{"compound": "tetragonal Ca2GaGe3Pd4", "space_group": "P-4m2, tetragonal", "method": "r2SCAN", "permittivity at 633 nm (ε1)": -14, "permittivity at 633 nm (ε2)": 12}
{"compound": "MgCl2 (0001) (P-3m1)/KCl (100) (Fm-3m) heterointerface", "method": "r²SCAN+rVV10 with HSE06 band edges", "valence offset (film less substrate) [eV]": -1.90, "conduction offset (film less substrate) [eV]": -1.49}
{"compound": "monoclinic CH6N8O5", "space_group": "P2_1/m, monoclinic", "method": "r²SCAN+rVV10", "energy above hull [meV/atom]": 498, "cohesive energy [eV/atom]": 3.93, "density [g/cm³]": 1.84}
{"compound": "VPd7Ge2", "space_group": "I4/mmm", "method": "MACE-MPA-0 (machine-learned potential)", "formation energy [eV/atom]": -0.38}